First-principles data

| compound | space group | system | method | remark | result | experiment |
|---|---|---|---|---|---|---|
| CoLi$_3$O$_3$ | P$\bar{1}$ | - | r2SCAN+U | - | energy above hull 79 meV/atom; density 3.13 g/cm³ | - |
| Sc2ZrCu4Si4 | Immm | - | r²SCAN | - | bulk modulus 138 GPa | - |
| GaNiTa | F$\bar{4}$3m | - | r²SCAN | - | calculated smallest direct gap 0.543 eV | - |
| Be$_4$SeTe$_3$(102) surface | I$\bar{4}$2m | - | r2SCAN+rVV10 | - | surface energy 0.59 J/m2 | - |
| NiPt$_3$Si$_4$ | P2$_1$/m | - | r²SCAN | - | percent change of axes for 1 percent of volume (a) 0.32; percent change of axes for 1 percent of volume (b) 0.35; percent change of axes for 1 percent of volume (c) 0.33 | - |
| Bi$_2$S$_3$ | R$\bar{3}$c | - | r2SCAN+rVV10 | - | mean on site force constant (Bi) 86 N/m; mean on site force constant (S) 73 N/m | - |
| MgO$_6$Sc$_2$V | P1 | - | r2SCAN+U and HSE06 | signs depend on the cell's orientation | piezoelectric strain coefficient (d21) 1.4 pC/N; piezoelectric strain coefficient (d22) -1.4 pC/N; piezoelectric strain coefficient (d23) 0.3 pC/N; piezoelectric strain coefficient (d24) 3.2 pC/N; piezoelectric strain coefficient (d25) -1.1 pC/N; piezoelectric strain coefficient (d26) -2.5 pC/N | - |
| Ba$_2$GaS$_5$Y | P$\bar{1}$ | - | r2SCAN+rVV10 | - | elastic constant (C24) -0.4 GPa; elastic constant (C25) -1.7 GPa; elastic constant (C26) 3.5 GPa; elastic constant (C34) 0.5 GPa; elastic constant (C35) -3.6 GPa; elastic constant (C36) 3.5 GPa | - |
| O$_{32}$PdSn$_4$Sr$_{23}$ | Cmmm | - | r2SCANh | the magnetic order is undecided | largest atomic moment 1.30 μB; magnetisation 0.02 T | - |
| In$_2$La$_9$Y | P4/mmm | - | r²SCAN | - | volume 34.3 Å³/atom | - |
| Ge$_2$Mn$_2$Nd | I4/mmm | - | r²SCAN | - | electrons per atom (filled shells, Nd 5d) 2.3; band centre from the Fermi level (filled shells, Nd 5d) -2.61 eV; electrons per atom (filled shells, Mn 3d) 5.6; band centre from the Fermi level (filled shells, Mn 3d) -3.16 eV; electrons per atom (filled shells, Ge 4s) 1.4; band centre from the Fermi level (filled shells, Ge 4s) -9.17 eV | - |
| Ag$_2$Br$_3$Cu | P3m1 | - | r2SCAN+rVV10 | - | energy above hull 79 meV/atom; cohesive energy 2.82 eV/atom; density 5.42 g/cm³ | - |
| Rb4CaBr6 | R-3c | (10-11) surface, ending in Br over half a plane of Rb and Rb, from the bulk band edges | HSE | - | surface electron affinity 1.01 eV | - |
| SrHfO3 | P4mm | - | r²SCAN | - | formation energy -3.61 eV/atom | SrHfO3 (monoclinic): formation enthalpy -1783.6 kJ/mol (298 K) |
| Br$_8$MnPbSr$_2$ | P2/m | - | r2SCAN+U+rVV10 | - | electron effective mass 1.20 m_e | - |
| CeK$_2$MgTe$_4$ | P2/m | - | r2SCAN+rVV10 | - | electron effective mass 47.00 m_e | - |